With r2SCAN shifted to the HSE06 gap, we obtain for HgSO4 (space group Pmn21) a refractive index at long wavelengths of 1.84, an electronic permittivity of 3.39, a refractive index at 589 nm of 1.88, a birefringence at long wavelengths of 0.076, a birefringence at 589 nm of 0.089 and a Abbe number of 33. In experiments on it, the refractive index is 1.81 (at 589 nm, middle principal value).
Calculations on RbBr·H2O (space group Pmma) with r2SCAN+rVV10 shifted to the HSE06 gap yield a refractive index at long wavelengths of 1.52, an electronic permittivity of 2.32, a refractive index at 589 nm of 1.54, a birefringence at long wavelengths of 0.044, a birefringence at 589 nm of 0.046 and a Abbe number of 43.